Task: estimate the r2SCAN result for Ag3Au3In (P63/m, No. 176).
Answer: unit cell volume 250.6 Å³ and number of formula units Z 2